Computed values

* TaAsS in #14: PBEsol θ_D from the mean sound velocity 248.0 K